Simulation summary

CaNb2O4 (011) on top of monoclinic BiVO4 (110) by r2SCAN+rVV10 -> work of separation W_sep 1.82 J/m², closest atomic contact across the interface 2.11 angstrom, interfacial dipole energy -0.131 eV
Ca3SiO (110) on top of TiO2 (110) (P42/mnm) by r2SCAN+rVV10 -> work of separation W_sep 1.56 J/m², closest atomic contact across the interface 2.24 angstrom, interfacial dipole energy -2.18 eV
ZnTiO3 (0001) on top of OsAl2 (101) by r2SCAN+rVV10 -> work of separation W_sep 2.58 J/m², closest atomic contact across the interface 1.80 angstrom, interfacial dipole energy -0.83 eV
GeSe (100) on top of SnS (100) by r2SCAN+rVV10 -> work of separation W_sep 0.524 J/m², closest atomic contact across the interface 3.45 angstrom, interfacial dipole energy 0.0257 eV
V6Si5 (110) on top of BiTaO4 (010) by r2SCAN+rVV10 (remark: this method failed a lab check: work of separation) -> work of separation W_sep 1.00 J/m²
Al (111) on top of Ta2C (0001), lattice match 4 by r2SCAN+rVV10 -> work of separation W_sep 4.09 J/m², closest atomic contact across the interface 2.63 angstrom, Φ(Al) − Φ(Ta2C) -0.972 eV
CoB (001) on top of YAlO3 (110) by r2SCAN+rVV10 (remark: this method failed a lab check: work of separation) -> work of separation W_sep 1.67 J/m²
Fm-3m MgO(100) on R-3m GaGeTe(0001) by r2SCAN+rVV10 -> work of separation W_sep 0.291 J/m², closest atomic contact across the interface 3.38 angstrom, interfacial dipole energy 0.0340 eV